Calculated properties

With r2SCAN+rVV10, we obtain for a statistically disordered mixed crystal of Pt0.762Mo0.238S2 (space group No. 164) a mean nearest neighbour distances (Pt–S) of 2.39 Å and a mean nearest neighbour distances (Mo–S) of 2.46 Å. Calculations on a statistically disordered mixed crystal of Zr0.875Ce0.125O2 (space group No. 14) with r2SCAN yield a mean nearest neighbour distances (Zr–O) of 2.17 Å and a mean nearest neighbour distances (Ce–O) of 2.28 Å. Calculations on a statistically disordered mixed crystal of Ba3VNbO8 (space group No. 166) with r2SCAN yield a mean nearest neighbour distances (V–O) of 1.71 Å and a mean nearest neighbour distances (Nb–O) of 1.85 Å.